Ca1 Co1 N4 Np2 (Cmcm)
functional: r2SCAN
energy above hull: 116 meV/atom
cohesive energy: 5.50 eV/atom
states at Fermi level: 0.41 per eV per atom
unenhanced Sommerfeld coefficient: 7.68 mJ/(mol K²)
density: 9.27 g/cm³
formation energy with spin-orbit coupling: -1.189 eV/atom

CoPd3Cu (C2/m)
functional: r2SCAN
energy above hull: 31 meV/atom
cohesive energy: 4.22 eV/atom
states at Fermi level: 0.63 per eV per atom
unenhanced Sommerfeld coefficient: 7.40 mJ/(mol K²)
density: 10.77 g/cm³

Ru2 Ta1 Zr1 (P4/mmm)
functional: r2SCAN
energy above hull: 45 meV/atom
cohesive energy: 7.09 eV/atom
states at Fermi level: 0.64 per eV per atom
unenhanced Sommerfeld coefficient: 6.04 mJ/(mol K²)
density: 11.91 g/cm³
formation energy with spin-orbit coupling: -0.534 eV/atom

Mg2 Nd1 Ni9 (R-3m)
functional: r2SCAN
energy above hull: 2 meV/atom
states at Fermi level: 0.67 per eV per atom
unenhanced Sommerfeld coefficient: 19.0 mJ/(mol K²)
density: 7.52 g/cm³
net moment without 4f moments: 3.24 μB per formula unit